First-principles data

## niobium mononitride (NbN) (P63mc, No. 186)
r2SCAN results
cell volume V (4 atoms): 52.15 Å³

## HfRh3B4 (P63/m, No. 176)
r2SCAN results
unit cell volume: 170.9 Å³
number of atoms in the cell: 16
volume per atom: 10.68 Å³

## MgCdSTe (R3m, No. 160)
Hartree-Fock results
conventional cell volume (hexagonal axes): 367.5 Å³
number of formula units Z: 3

## BaAu2Al4 (Pnma, No. 62)
r2SCAN results
volume of the conventional unit cell (28 atoms): 585.5 Å³

## PbGaSnH (P3m1)
MACE-MPA-0 (machine-learned potential) results
cell volume (4 atoms): 87.13 Å³
volume per atom: 21.78 Å³

## Fe2Co3Pt3 (P4mm, No. 99)
EAM (force field) results
volume of the conventional unit cell: 99.05 Å³
number of formula units Z: 1

## Rh4Pt6Ni2CuAu3 (P1)
MACE-MPA-0 (machine-learned potential) results
cell volume (16 atoms): 239.8 Å³

## SrAg2S2 (P-3m1)
PBEsol results
volume of the conventional unit cell: 106.3 Å³
number of formula units Z: 1

## YTeF (P63/mmc, No. 194)
HSE06 results
cell volume V: 293.8 Å³
number of atoms in the cell: 12

## LaAg8Al4 (I4/mmm, No. 139)
r2SCAN results
conventional cell volume (Z = 2): 470.3 Å³
volume per atom: 18.09 Å³

## ilmenite cadmium metastannate
HSE06 results
unit-cell volume (hexagonal axes, Z = 6): 389.4 Å³
volume per atom: 12.98 Å³

## gold diantimonide (AuSb2) (Fm-3m, No. 225)
PBEsol results
conventional cell volume: 310.5 Å³
number of formula units Z: 4

## LaNiPtSb2 (P4/nmm)
r2SCAN results
unit cell volume (Z = 2): 214.5 Å³

## platinum (Pt)
r2SCAN results
cell volume: 61.15 Å³
number of atoms in the cell: 4

## GdPt2Si2 (P4/nmm)
r2SCAN results
unit cell volume (10 atoms): 173.3 Å³
volume per atom: 17.33 Å³

## KAg4Fe3F14 (R-3m, No. 166)
r2SCAN results
cell volume (hexagonal axes, 66 atoms): 949.7 Å³
volume per atom: 14.39 Å³

## strontium orthogermanate (Sr2GeO4) (Ama2, No. 40)
r2SCAN results
volume of the conventional unit cell (28 atoms): 434.3 Å³

## UReB4 (Cmmm)
PBEsol results
unit-cell volume: 240.8 Å³
number of formula units Z: 4

## BaMgW2O8 (I-4m2, No. 119)
HSE06 results
cell volume: 393.0 Å³
number of formula units Z: 2

## W3MoS4Te4 (Pm)
r2SCAN+D3(BJ) results
conventional cell volume: 260.5 Å³
number of formula units Z: 1

## Cs4SnSeCl4 (C2/m, No. 12)
r2SCAN+rVV10 results
unit cell volume: 1449 Å³
number of atoms in the cell: 40

## Ba3Sr3B2P2O6 (P-6m2, No. 187)
LDA results
unit cell volume: 314.9 Å³
number of atoms in the cell: 16

## Y5N (R-3m, No. 166)
r2SCAN+D3(BJ)-ATM results
volume of the conventional unit cell (hexagonal axes, Z = 3): 478.7 Å³

## TiWGe (P-62m, No. 189)
MACE-MPA-0 (machine-learned potential) results
unit-cell volume (9 atoms): 142.2 Å³
volume per atom: 15.80 Å³